According to PBEsol+DMFT, MAX-phase Mo2GaC(10-10) (5.3 Å film) has an electronic specific heat coefficient of 14.512 mJ/(mol K²).